DFT results

NiPdRhSn (I-4m2) by DFT-r2SCAN => D(EF) with spin-orbit interaction 0.65 per eV per atom
NbO4V (I41md) by r²SCAN+U+rVV10 => crystallographic density Dx 5.22 g/cm^3, formation energy with respect to competing phases -35 meV/atom
GeNbS3 (Pnma) by r²SCAN+rVV10 => computed Eg 0.00 eV
crystalline AlTc/amorphous Al2O3 stack, with 7 O/nm² at the interface by DFT-r2SCAN (remark: a learned potential made the glass; this method failed its lab check) => EWF 4.613 eV